First-principles data

Within DFT-r2SCAN, Ni₃Pt₂B₂ [C2/m, #12] is found to have an elastic constant (C46) of -5.7 GPa. Y₂FeCrO₆ [P2₁/c, #14] was studied in r²SCAN+U, where its elastic constant (C11) equals 313 GPa, its elastic constant (C12) equals 155 GPa, its elastic constant (C13) equals 126 GPa, its elastic constant (C22) equals 337 GPa, its elastic constant (C23) equals 142 GPa and its elastic constant (C33) equals 310 GPa. BaNiRu₂O₈ [C2/m, #12] was studied in r²SCAN+U, where its elastic constant (C44) equals 26.2 GPa, its elastic constant (C55) equals 23.6 GPa, its elastic constant (C66) equals 12.4 GPa, its elastic constant (C15) equals -16.1 GPa, its elastic constant (C25) equals -7.0 GPa and its elastic constant (C35) equals -12.1 GPa. Within r²SCAN+rVV10, C₈H₁₂Cl₂CuN₆ [P2₁/c, #14] is found to have an elastic constant (C46) of 3.0 GPa. Fe₅(PO₄)₄ [P1̄, #2] was studied in r²SCAN+U, where its elastic constant (C11) equals 128 GPa, its elastic constant (C12) equals 66.4 GPa, its elastic constant (C13) equals 44.4 GPa, its elastic constant (C22) equals 183 GPa, its elastic constant (C23) equals 52.4 GPa and its elastic constant (C33) equals 141 GPa. YNiCuGe₂ [I4̄m2, #119] was studied in DFT-r2SCAN, where its elastic constant (C11) equals 205 GPa, its elastic constant (C12) equals 57.7 GPa, its elastic constant (C13) equals 94.5 GPa, its elastic constant (C33) equals 188 GPa, its elastic constant (C44) equals 62.9 GPa and its elastic constant (C66) equals 49.6 GPa. Within r²SCAN+rVV10, C20H30Cl2O2P2Pt [P-1] is found to have an elastic constant (C24) of 2.9 GPa, an elastic constant (C25) of 1.6 GPa, an elastic constant (C26) of -2.0 GPa, an elastic constant (C34) of -0.5 GPa, an elastic constant (C35) of 1.0 GPa and an elastic constant (C36) of -0.6 GPa. Within r²SCAN+rVV10, Pr₃CBr₅ [P1̄, #2] is found to have an elastic constant (C44) of 14.5 GPa, an elastic constant (C55) of 12.6 GPa, an elastic constant (C66) of 11.5 GPa, an elastic constant (C14) of 2.4 GPa, an elastic constant (C15) of 2.1 GPa and an elastic constant (C16) of -1.4 GPa. Within DFT-r2SCAN, ThRu₄P₁₂ [Im3̄, #204] is found to have an elastic constant (C11) of 353 GPa, an elastic constant (C12) of 91.1 GPa and an elastic constant (C44) of 126 GPa. SrMnPdGe₂ [I4̄m2, #119] was studied in DFT-r2SCAN, where its elastic constant (C11) equals 138 GPa, its elastic constant (C12) equals 36.2 GPa, its elastic constant (C13) equals 55.6 GPa, its elastic constant (C33) equals 134 GPa, its elastic constant (C44) equals 55.6 GPa and its elastic constant (C66) equals 37.6 GPa. Sr2CrSbO6 [C2/m] was studied in r²SCAN+U, where its elastic constant (C11) equals 312 GPa, its elastic constant (C12) equals 91.5 GPa, its elastic constant (C13) equals 110 GPa, its elastic constant (C22) equals 313 GPa, its elastic constant (C23) equals 98.4 GPa and its elastic constant (C33) equals 313 GPa. Within r²SCAN+rVV10, tritellurium dichloride [P2₁/c, #14] is found to have an elastic constant (C44) of 13.4 GPa, an elastic constant (C55) of 9.3 GPa, an elastic constant (C66) of 8.9 GPa, an elastic constant (C15) of 1.5 GPa, an elastic constant (C25) of -2.0 GPa and an elastic constant (C35) of 3.4 GPa. Fe₅RuAl₆ [P2/m, #10] was studied in DFT-r2SCAN, where its elastic constant (C11) equals 289 GPa, its elastic constant (C12) equals 110 GPa, its elastic constant (C13) equals 50.6 GPa, its elastic constant (C22) equals 243 GPa, its elastic constant (C23) equals 93.2 GPa and its elastic constant (C33) equals 273 GPa. Within r²SCAN+rVV10, NbV3Se2S6 [Pmm2] is found to have an elastic constant (C11) of 168 GPa, an elastic constant (C12) of 8.2 GPa, an elastic constant (C13) of 52.9 GPa, an elastic constant (C22) of 43.2 GPa, an elastic constant (C23) of 9.9 GPa and an elastic constant (C33) of 168 GPa. Ag5Bi [Cmmm] was studied in DFT-r2SCAN, where its elastic constant (C44) equals 23.3 GPa, its elastic constant (C55) equals 33.7 GPa and its elastic constant (C66) equals 23.5 GPa. V₄W₃Mo₄ [C2/m, #12] was studied in DFT-r2SCAN, where its elastic constant (C46) equals -27.2 GPa. Within DFT-r2SCAN, magnesium hydroxide fluoride [Pnma, #62] is found to have an elastic constant (C11) of 165 GPa, an elastic constant (C12) of 50.3 GPa, an elastic constant (C13) of 43.9 GPa, an elastic constant (C22) of 184 GPa, an elastic constant (C23) of 30.0 GPa and an elastic constant (C33) of 105 GPa. Within DFT-r2SCAN, LaTiNbO₆ [C2, #5] is found to have an elastic constant (C44) of 71.9 GPa, an elastic constant (C55) of 72.5 GPa, an elastic constant (C66) of 36.5 GPa, an elastic constant (C15) of -32.3 GPa, an elastic constant (C25) of -21.1 GPa and an elastic constant (C35) of -46.3 GPa. Within DFT-r2SCAN, Fe₄Al [I4/m, #87] (remark: elastically unstable) is found to have an elastic constant (C11) of 204 GPa, an elastic constant (C12) of 148 GPa, an elastic constant (C13) of 104 GPa, an elastic constant (C33) of 233 GPa, an elastic constant (C44) of 70.0 GPa and an elastic constant (C66) of 93.5 GPa. Zr₃Ge₂ [P4/mbm, #127] was studied in DFT-r2SCAN, where its elastic constant (C11) equals 260 GPa, its elastic constant (C12) equals 62.0 GPa, its elastic constant (C13) equals 84.0 GPa, its elastic constant (C33) equals 198 GPa, its elastic constant (C44) equals 98.1 GPa and its elastic constant (C66) equals 75.3 GPa. CaRh3O4 [Pm-3n] was studied in DFT-r2SCAN, where its elastic constant (C11) equals 328 GPa, its elastic constant (C12) equals 156 GPa and its elastic constant (C44) equals 64.1 GPa. La₃Fe₂C₆ [P2₁/m, #11] was studied in DFT-r2SCAN, where its elastic constant (C44) equals 27.2 GPa, its elastic constant (C55) equals 60.5 GPa, its elastic constant (C66) equals 26.5 GPa, its elastic constant (C15) equals -7.5 GPa, its elastic constant (C25) equals -4.2 GPa and its elastic constant (C35) equals 16.0 GPa. Ba₂CuTeO₆ [P1̄, #2] was studied in DFT-r2SCAN, where its elastic constant (C11) equals 193 GPa, its elastic constant (C12) equals 62.6 GPa, its elastic constant (C13) equals 64.3 GPa, its elastic constant (C22) equals 143 GPa, its elastic constant (C23) equals 45.5 GPa and its elastic constant (C33) equals 181 GPa. Zr₃Sn₂Se₈ [C2/m, #12] was studied in r²SCAN+rVV10, where its elastic constant (C44) equals 23.9 GPa, its elastic constant (C55) equals 21.9 GPa, its elastic constant (C66) equals 4.1 GPa, its elastic constant (C15) equals 0.7 GPa, its elastic constant (C25) equals 1.1 GPa and its elastic constant (C35) equals -1.7 GPa. La₆P₅ [C2/m, #12] was studied in r²SCAN+rVV10, where its elastic constant (C44) equals 49.2 GPa, its elastic constant (C55) equals 50.0 GPa, its elastic constant (C66) equals 37.4 GPa, its elastic constant (C15) equals -16.6 GPa, its elastic constant (C25) equals 16.1 GPa and its elastic constant (C35) equals 0.2 GPa. Within DFT-r2SCAN, Pt₃Au₂Ga₂ [R3̄m, #166] is found to have an elastic constant (C11) of 221 GPa, an elastic constant (C12) of 190 GPa, an elastic constant (C13) of 126 GPa, an elastic constant (C33) of 181 GPa, an elastic constant (C44) of 31.9 GPa and an elastic constant (C14) of -5.0 GPa. Sr₂MgGa₂As₄ [C2/m, #12] was studied in DFT-r2SCAN, where its elastic constant (C44) equals 20.9 GPa, its elastic constant (C55) equals 19.5 GPa, its elastic constant (C66) equals 23.1 GPa, its elastic constant (C15) equals -2.7 GPa, its elastic constant (C25) equals -1.7 GPa and its elastic constant (C35) equals 2.1 GPa. Within DFT-r2SCAN, La₂Y₃Mg [P1̄, #2] is found to have an elastic constant (C44) of 11.7 GPa, an elastic constant (C55) of 20.1 GPa, an elastic constant (C66) of 12.6 GPa, an elastic constant (C14) of -2.3 GPa, an elastic constant (C15) of -2.9 GPa and an elastic constant (C16) of -11.6 GPa. Within DFT-r2SCAN, TmNiAl4 [Cmcm] is found to have an elastic constant (C44) of 59.2 GPa, an elastic constant (C55) of 91.3 GPa and an elastic constant (C66) of 74.5 GPa. Within DFT-r2SCAN, MnIr₅ [P2/m, #10] is found to have an elastic constant (C46) of 39.2 GPa. Au3TaSe4 [P-43m] was studied in r²SCAN+rVV10, where its elastic constant (C11) equals 66.9 GPa, its elastic constant (C12) equals 19.0 GPa and its elastic constant (C44) equals 12.6 GPa. Within DFT-r2SCAN, Y₄Zn₅Ge₆ [Cmc2₁, #36] is found to have an elastic constant (C44) of 59.3 GPa, an elastic constant (C55) of 51.4 GPa and an elastic constant (C66) of 72.0 GPa.